Within r2SCAN meta-GGA, triclinic KH₂C₁₀O₈S₄ (P-1) is found to have a unit cell volume of 346.8 Å³, a number of atoms in the cell of 25 and a volume per atom of 13.87 Å³. Within PET-OMAD-S (machine-learned potential), cubic Sn₂CdIn (Fm-3m) is found to have a unit-cell volume of 399.5 Å³ and a number of atoms in the cell of 16. Ba2Sc2P2O (I4/mmm) was studied in SevenNet-l3i5 (machine-learned potential), where its volume of the unit cell (14 atoms) equals 381.1 Å³. orthorhombic WGa₂ (Cmcm) was studied in HSE06 hybrid DFT, where its unit-cell volume equals 181.0 Å³ and its number of formula units Z equals 4. trigonal ordered Zn₀.₅Hg₀.₅Te (P3m1) was studied in SevenNet-l3i5+D3(BJ) (machine-learned potential), where its unit cell volume equals 252.8 Å³, its number of atoms in the cell equals 8 and its volume per atom equals 31.60 Å³. Within GGA-PBEsol, monoclinic Ni₃Se₄ is found to have a cell volume V (14 atoms) of 223.4 Å³. Within r2SCAN meta-GGA, hexagonal LiAg₃Ge₂O₆ (P6₃/mcm) is found to have a cell volume V of 275.8 Å³ and a number of formula units Z of 2. tetragonal Ba₂Ca₂SbBiSe (I4mm) was studied in HSE06 hybrid DFT, where its volume of the conventional unit cell (14 atoms) equals 528.3 Å³. orthorhombic Sc₄Fe₂InAl (Pmmm) was studied in GGA-PBE, where its unit cell volume equals 144.9 Å³ and its number of formula units Z equals 1. Within MACE-MPA-0+D3(BJ) (machine-learned potential), wolframite InTaO₄ is found to have a conventional cell volume of 147.9 Å³ and a number of formula units Z of 2. trigonal LiTh₂N₃ (P-3m1) was studied in r2SCAN meta-GGA, where its cell volume (6 atoms) equals 95.82 Å³. Within vdW-DF-C09, tetragonal Sr₂IrPt₃Al₄ (P-4m2) is found to have a unit cell volume (10 atoms) of 193.3 Å³ and a volume per atom of 19.33 Å³. tetragonal Mg₆NiCoO₈ (P4/mmm) was studied in r2SCAN+U, where its unit cell volume (16 atoms) equals 149.0 Å³. Within GGA-PBE, monoclinic ZrPt₇Si₅Ge₃ (Pm) is found to have a unit cell volume (Z = 1) of 263.8 Å³. Nb4VB6 (Cmmm) was studied in r2SCAN meta-GGA, where its cell volume V equals 230.0 Å³ and its number of formula units Z equals 2. Within r2SCAN+U, Rh2WO6 (P312) is found to have a unit cell volume of 95.31 Å³, a number of atoms in the cell of 9 and a volume per atom of 10.59 Å³. orthorhombic K₂Pd₃Se₄ (Fddd) was studied in r2SCAN+rVV10, where its unit cell volume equals 1789 Å³ and its number of formula units Z equals 8. monoclinic Sn₂Si (C2/c) was studied in r2SCAN meta-GGA, where its cell volume equals 4375 Å³ and its number of atoms in the cell equals 144. tetragonal Ba₂SnPbO₆ (P4/mmm) was studied in GGA-PBEsol, where its unit cell volume equals 149.6 Å³, its number of formula units Z equals 1 and its volume per atom equals 14.96 Å³. Within r2SCAN meta-GGA, orthorhombic PtAuAsS₂ (Cmc2₁) is found to have a conventional cell volume of 399.2 Å³ and a number of formula units Z of 4. In2AlP2As (P3m1) was studied in PBE+D4, where its unit cell volume (Z = 1) equals 148.6 Å³. Zr8Sn (I4/mmm) was studied in r2SCAN meta-GGA, where its conventional cell volume equals 412.6 Å³ and its number of atoms in the cell equals 18. Within PET-OMat-S (machine-learned potential), orthorhombic Ti₅Ta (Cmmm) is found to have a unit cell volume of 208.5 Å³ and a number of formula units Z of 2. YScAlN3 (C2/m) was studied in MACE-MPA-0 (machine-learned potential), where its unit cell volume (Z = 4) equals 279.1 Å³. Within r2SCAN meta-GGA, rhombohedral WPd₂Au (R-3m) is found to have a volume of the unit cell (hexagonal axes, Z = 3) of 188.7 Å³. Within rev-vdW-DF2, rhombohedral Rb₃I₂ (R32) is found to have a conventional cell volume (hexagonal axes) of 1795 Å³, a number of formula units Z of 6 and a volume per atom of 59.82 Å³. Within DFT-LDA, Cu3Au-type PtCu₃ is found to have a unit cell volume (Z = 1) of 47.80 Å³ and a volume per atom of 11.95 Å³. Within r2SCAN+U, NaNdFeWO6 (P21) is found to have a unit cell volume of 242.2 Å³ and a number of formula units Z of 2. tetragonal Hf₃ScTi₄P₄ (I4mm) was studied in MACE-MPA-0 (machine-learned potential), where its volume of the conventional unit cell (Z = 2) equals 385.4 Å³ and its volume per atom equals 16.06 Å³. monoclinic SrCa₃N₂Br₂ (Pm) was studied in r2SCAN meta-GGA, where its unit-cell volume (8 atoms) equals 171.5 Å³. tetragonal Ta₂Si (I4/mcm) was studied in GGA-PBEsol, where its conventional cell volume (Z = 4) equals 189.9 Å³. Cr3Si (Pm-3n) was studied in SOGGA, where its unit cell volume (Z = 2) equals 88.44 Å³.